1. Rb3NaU2Te6 (space group C2/m): r²SCAN+rVV10 site-resolved magnetic moment (U) 2.24 μB
2. BS2 (boron disulfide) (space group P2_1/c, #14), arsenic atom occupying a sulfur lattice site (As_S), Wyckoff 4e, x = 0.39, y = 0.74, z = 0.78: DD-RSH-CAM (1+/0) charge transition level above the VBM 0.98 eV, (1+/0) charge transition level below the CBM 3.18 eV, (0/1-) charge transition level above the VBM 2.77 eV, (0/1-) charge transition level below the CBM 1.39 eV
3. Sr2CaSe3 (space group P-3m1, #164), electron transport: HSE06 + SOC largest ratio of power factor to scattering time at 300 K 10 ×10¹⁰ W/(m K² s), largest ratio of power factor to scattering time at 600 K 28 ×10¹⁰ W/(m K² s), largest ratio of power factor to scattering time at 900 K 51 ×10¹⁰ W/(m K² s)
4. HfTaGe (space group Fmmm, #69): r2SCAN meta-GGA ΔEf -0.53 eV per atom
5. F-43m InSb(100) on I41/amd Mg2NF(001): r²SCAN+rVV10 W_sep 0.634 J/m², smallest cross-interface atomic separation 2.28 Å, interfacial dipole energy 1.40 eV
6. CaZr4Pd5 (space group P4/mmm, #123): r2SCAN meta-GGA principal component of the electric field gradient at the calcium site -2.76 ×10²¹ V/m², EFG asymmetry (Ca) 0.00, Ca quadrupolar coupling magnitude 2.72 MHz, maximum calcium nuclear quadrupole resonance (NQR) frequency 0.583 MHz
7. KSrSbS4 (space group P21/m): r²SCAN+rVV10 principal component of the electric field gradient at the potassium site 0.65 ×10²¹ V/m², EFG asymmetry (K) 0.20, K quadrupolar coupling magnitude 0.953 MHz, maximum potassium nuclear quadrupole resonance (NQR) frequency 0.480 MHz, principal component of the electric field gradient at the strontium site -3.64 ×10²¹ V/m², EFG asymmetry (Sr) 0.99
8. FePuF6 (space group P-1, #2): HSE06 hybrid DFT computed Eg 0.00 eV
9. SrAs2O6 (space group P6_3/mcm, #193), at 600 kelvin: r2SCAN meta-GGA 50% quantile of the κL-weighted phonon frequency distribution 90 cm⁻¹, 90% quantile of the κL-weighted phonon frequency distribution 351 cm⁻¹
10. Hf2TiCu (space group P4/mmm): r2SCAN meta-GGA absorption cross section per particle volume (C_abs/V) for a small sphere immersed in water, 400 to 700 nm 17 μm²/μm³, absorption cross section per particle volume (C_abs/V) for a small sphere immersed in water, 700 to 1350 nm 3.6 μm²/μm³
11. RuTa3S8 (space group Imm2, #44): r²SCAN+rVV10 volume 18.9 Å^3/atom
12. RbNaMgO2 (space group C2/c): PBEsol+D3(BJ) volume 15.2 Å^3/atom